Computed values

Within r²SCAN with HSE06 band edges, NiGe on BeTe(001) (remark: this method failed a lab check: a barrier's change between two contacts on one III–V crystal; this method failed a lab check: a barrier's change between two nitrides or other such compounds on Si or Ge) is found to have an electron barrier of 1.66 eV and a hole barrier of 0.745 eV.
I41/amd Sn(101) on Cmce P(010) was studied in r²SCAN+rVV10 with HSE06 band edges (remark: this method failed a lab check: a barrier's change between two metals on one substrate), where its electron barrier equals 0.21 eV and its hole barrier equals 0.18 eV.